DD-RSH-CAM with spin-orbit coupling gives Cu2In2SSe3 [C2] a computed excess of the least direct gap over the band gap by DD-RSH-CAM of 0.00 eV. DD-RSH-CAM with spin-orbit coupling predicts that Ac2Ge2O7 [P21/c] has a computed excess of the least direct gap over the band gap by DD-RSH-CAM of 0.03 eV. DD-RSH-CAM predicts that orthorhombic O3PrSc (remark: 4f levels left out) has a computed excess of the least direct gap over the band gap by DD-RSH-CAM of 0.00 eV. DD-RSH-CAM with spin-orbit coupling predicts that calcite-type BGaO3 has a computed excess of the least direct gap over the band gap by DD-RSH-CAM of 0.00 eV. DD-RSH-CAM with spin-orbit coupling gives Cd2OS [I-42d] a computed excess of the least direct gap over the band gap by DD-RSH-CAM of 0.00 eV. DD-RSH-CAM with spin-orbit coupling predicts that CdC5N4H5Cl3 [P21/c] has a computed excess of the least direct gap over the band gap by DD-RSH-CAM of 0.00 eV.